Simulation summary

| Compound | Symmetry | Method | Result |
|---|---|---|---|
| tetragonal LiGdOSe | P4/nmm, tetragonal | DFT-r2SCAN | energy offset ΔE to the next same-spin valence band 0.00 eV |
| BiMnO4 | Cmcm | r2SCAN+U | energy offset ΔE to the next same-spin valence band 0.73 eV |
| orthorhombic Na₂TlGdO₄ | Fmmm, orthorhombic | DFT-r2SCAN | energy offset ΔE to the next same-spin valence band 0.02 eV |
| C22H22Cl2CuN2O8S2 | P-1 | r2SCAN+rVV10 | energy offset ΔE to the next same-spin valence band 0.61 eV; energy distance to the opposite-spin VBM 0.24 eV |
| trigonal RbCaCeBr₆ | P-31c, trigonal | r2SCAN+U | energy offset ΔE to the next same-spin valence band 0.00 eV; energy distance to the opposite-spin VBM 1.51 eV |
| rhombohedral CsMnBr₃ | R-3m, rhombohedral | r2SCAN+U+rVV10 | energy offset ΔE to the next same-spin valence band 0.00 eV |
| CaAgW2O8 | P-1 | DFT-r2SCAN | energy offset ΔE to the next same-spin valence band 0.98 eV |
| Rb3KF6 | C2/m | DFT-r2SCAN | energy offset ΔE to the next same-spin valence band 0.05 eV |
| pyrochlore Nd₂Tc₂O₇ | - | DFT-r2SCAN | energy offset ΔE to the next same-spin valence band 0.00 eV |
| cubic NaThCoH₆ | F-43m, cubic | DFT-r2SCAN | energy offset ΔE to the next same-spin valence band 0.14 eV |
| trigonal Ba₂ZnCoO₂Te₂ | P3m1, trigonal | r2SCAN+rVV10 | energy offset ΔE to the next same-spin valence band 0.09 eV |
| orthorhombic Na₂LiUSe₄ | Fmmm, orthorhombic | DFT-r2SCAN | energy offset ΔE to the next same-spin valence band 0.07 eV |
| monoclinic BaAg₂RuF₈ | P2/m, monoclinic | DFT-r2SCAN | energy offset ΔE to the next same-spin valence band 0.32 eV |
| monoclinic BaCo₂(PO₄)₂·H₂O | C2, monoclinic | r2SCAN+U | energy offset ΔE to the next same-spin valence band 0.01 eV |
| monoclinic Sr₃Hf₂VO₉ | C2/m, monoclinic | r2SCAN+U | energy offset ΔE to the next same-spin valence band 1.10 eV |
| triclinic Rb₂InTiI₆ | P-1, triclinic | r2SCAN+U+rVV10 | energy offset ΔE to the next same-spin valence band 0.10 eV |